Simulation summary

Q: What does HSE06 with spin–orbit coupling give for electrons as charge carriers in SrAg2GeSe2S2 [No. 5]?
A: The Seebeck coefficient at 900 K and a carrier concentration of 1e+18 cm⁻³ is -519 μV/K, the Seebeck coefficient at 900 K and a carrier concentration of 1e+19 cm⁻³ is -328 μV/K, the Seebeck coefficient at 900 K and a carrier concentration of 1e+20 cm⁻³ is -171 μV/K and the Seebeck coefficient at 900 K and a carrier concentration of 1e+21 cm⁻³ is -82 μV/K.

Q: What does r2SCAN meta-GGA give for HfZrMnCu [F-43m]?
A: The calculated SOC-corrected band gap is 0.00 eV.

Task: estimate the r2SCAN+rVV10 result for C6H3OP [No. 62].
Answer: m*_DOS (electrons) 1.1 m0, electron effective density of states (Nc) at 300 K 2.7e+19 cm^-3, energy offset of the second conduction band from the first 0.39 eV, mh* 2.9 m0, valence band DOS mass 3.1 m0 and effective density of states at the valence band edge at 300 K 1.4e+20 cm^-3

Task: estimate the r2SCAN meta-GGA result for Ba2Ag4Sn5 [Immm].
Answer: Drude plasma energy ħΩ_p 3.99 eV, Fermi-surface rms average of vF 6.40 ×10⁵ m/s, resistivity–mean free path product (ρλ) 22.0 ×10⁻¹⁶ Ω m², ωp,min 2.94 eV, maximum Drude plasma frequency 5.23 eV and ρ0λ along the best axis 14.8 ×10⁻¹⁶ Ω m²

Task: estimate the r2SCAN meta-GGA result for LaCu2SiP [No. 107].
Answer: electric field gradient Vzz at La 1.54 ×10²¹ V/m², ηQ(La) 0.00, La quadrupolar coupling magnitude 7.67 MHz, highest nuclear quadrupole resonance frequency of lanthanum 1.64 MHz, electric field gradient Vzz at Cu 1.34 ×10²¹ V/m² and ηQ(Cu) 0.45

Task: estimate the HSE06 with spin–orbit coupling result for pyrite-type SiAs2.
Answer: thermoelectric power of the undoped crystal at 300 K 6 μV/K, thermoelectric power of the undoped crystal at 600 K 11 μV/K and thermoelectric power of the undoped crystal at 900 K 12 μV/K

Task: estimate the PBEsol+DMFT at 600 K with a fixed double counting result for Fe5Ir [No. 65].
Answer: relative DMFT spectral weight of the magnetic ions at the poorer gap edge (taken as 0 for no gap or a gap set by a wide band) 0.00 % and mean persistent Fe moment (DMFT) 2.14 μB

Q: What does r2SCAN meta-GGA give for Sc5As4S [No. 87] (remark: metallic, and in good metals electrons carry most of the heat)?
A: The bulk/shear modulus ratio is 1.45, the longitudinal speed of sound is 6.26 km s⁻¹, the shear sound velocity is 3.75 km s⁻¹, the vm is 4.15 km s⁻¹, the TD is 456 K and the minimum lattice thermal conductivity is 1.0 W m⁻¹ K⁻¹.

Task: estimate the r2SCAN meta-GGA result for hole self-trapping in weberite-type Y3TaO7 [No. 20].
Answer: stabilisation energy of the self-trapped state 0.67 eV, height of the level above the top of the valence band 1.97 eV and lattice distortion energy 1.30 eV

Task: estimate the r2SCAN+U result for Ba2ZnNpO6 [No. 225].
Answer: calculated lowest direct bandgap 2.54 eV and calculated SOC-corrected band gap 2.20 eV

Task: estimate the r2SCAN meta-GGA result for YFeGe [No. 139].
Answer: mean Bader basin volume V_Bader of Y 16.9 Å3, mean Bader basin volume V_Bader of Fe 14.5 Å3 and mean Bader basin volume V_Bader of Ge 25.5 Å3

Q: What does r2SCAN with HSE06 band edges give for magnesium at the yttrium position in Y4Al2O9 [No. 14] (4e position (0.34, 0.13, 0.94), grown under conditions most conducive to this defect) (remark: further charges may be stable)?
A: The energy of formation for net charge +1 with the electron chemical potential at the VBM is 1.31 eV, the energy of formation for net charge 0 with the electron chemical potential at the VBM is 2.20 eV and the energy of formation for net charge -1 with the electron chemical potential at the VBM is 3.73 eV.

Task: estimate the r2SCAN meta-GGA result for KAsH2 [No. 59].
Answer: mean Bader basin volume V_Bader of K 23.4 Å3, mean Bader basin volume V_Bader of As 42.5 Å3 and mean Bader basin volume V_Bader of H 10.3 Å3

Task: estimate the r2SCAN meta-GGA result for Ag2ZnGa5 [No. 12].
Answer: unscreened Drude plasma energy 8.29 eV, minimum Drude plasma frequency over polarization directions 7.66 eV, lowest bulk plasmon energy 12.72 eV, −ε′/ε″ (633 nm) 1.2, αs (opaque sample) 17 % and visible transmittance T_vis at a film thickness of 10 nm 12 %

Q: What does r2SCAN meta-GGA give for Sc2TaIr5B2 [No. 127]?
A: The real permittivity ε′ at 633 nm is 18 and the dielectric loss factor ε″ at 633 nm wavelength is 24.

Q: What does r2SCAN meta-GGA give for thiospinel NiFe2S4?
A: The net magnetization is 0.00 Bohr magnetons per atom.

Task: estimate the r2SCAN meta-GGA result for Hf8In2C3N3 [No. 164].
Answer: atomic volume 14.6 Å³/atom

Q: What does HSEsol give for the K4NaAt5(11-20) surface [No. 166] (slab thickness = 7.5 Å)?
A: The conduction band minimum below the vacuum level is 2.19 eV.

Task: estimate the DSH result for CdNb2O6 [No. 12] (-3.6% (001) biaxial strain).
Answer: calculated Eg (direct) 6.011 eV and median optical transition energy E_med 10.44 eV

Q: What does PET-MAD-S 1.6 (machine-learned potential) give for the HgZnSSe(110) surface [No. 17] (slab thickness = 4.1 Å)?
A: The specific surface energy is 0.25 J/m^2.

Task: estimate the r2SCAN meta-GGA result for CaNi2Ga3 [No. 191].
Answer: density of states at the Fermi energy 0.59 per eV per atom

Task: estimate the HSE06 hybrid DFT result for a pair made of a vacant aluminum site and magnesium at the aluminum position in α-Al2O3 [No. 167] (remark: Mg_Al–v_Al(-4) may not be converged; Mg_Al–v_Al can rearrange into a lower defect).
Answer: (3−/4−) thermodynamic transition level above the valence band edge 2.72 eV and (3−/4−) thermodynamic transition level below the conduction band edge 5.38 eV

Q: What does r2SCAN with HSE06 band edges give for Pt2Sn3 on AlGaN2(000-1) (remark: this method failed its lab check)?
A: The n-type Schottky barrier height is 2.34 eV and the p-type Schottky barrier height is 1.84 eV.

Q: What does r2SCAN meta-GGA give for SrAg [No. 62]?
A: The atomic volume is 31.6 Å³/atom.

Task: estimate the r2SCAN meta-GGA result for CrNi12Ge3 [No. 123].
Answer: electric field gradient Vzz at Cr 1.84 ×10²¹ V/m², ηQ(Cr) 0.00, Cr quadrupolar coupling magnitude 6.67 MHz and highest nuclear quadrupole resonance frequency of chromium 3.33 MHz

Task: estimate the r2SCAN+rVV10 result for La4YS7 [No. 8].
Answer: La 5d projected DOS at the Fermi level (states/eV per La atom) 0.27, La 4f projected DOS at the Fermi level (states/eV per La atom) 0.046, Y 4d projected DOS at the Fermi level (states/eV per Y atom) 0.25 and S 3p projected DOS at the Fermi level (states/eV per S atom) 0.016

Q: What does r2SCAN+rVV10 give for WTaS3Se [No. 156]?
A: The E_form is -0.88 eV atom⁻¹.

Task: estimate the r2SCAN with HSE06 band edges result for sulfur at the nitrogen position in Y(CN2)F [No. 11] (at (0.56, 0.25, 0.78) on a 2e lattice site).
Answer: zero-phonon line energy E_ZPL for capture of a hole by the defect with charge 0 2.79 eV, dFC (hole capture, initial charge state 0) 1.44 eV, average phonon energy for hole capture in charge state 0 85 meV, lower-bound estimate of the Huang–Rhys parameter S for hole trapping in charge state 0 17.0, classical hole capture barrier (q = 0) 0.32 eV and luminescence band maximum for radiative capture of a hole by the defect with charge 0 1.35 eV

Q: What does r2SCAN meta-GGA give for Zr2Co2Ga3Al7 [Pma2]?
A: The K0 is 122 GPa.

Q: What does r2SCAN meta-GGA give for Ba12Ru2O15 [No. 12]?
A: The maximum on-site magnetic moment is 1.45 μB, the μ_0M_s is 0.02 T, the absolute spin polarisation at the Fermi level is 99 % and the energetic preference for ferromagnetism over the lowest-lying alternative ordering is -31 meV per magnetic atom.

Experiment gives Cu3AsS4 (phase not stated) a formation enthalpy of -172.2 kJ/mol (298 K, EMF).
Task: estimate the r2SCAN meta-GGA result for Cu3AsS4 [No. 215].
Answer: E_form -0.27 eV atom⁻¹

Q: What does r2SCAN+rVV10 give for Bi3S4 [No. 12]?
A: The real permittivity ε′ at 633 nm is 13 and the dielectric loss factor ε″ at 633 nm wavelength is 7.4.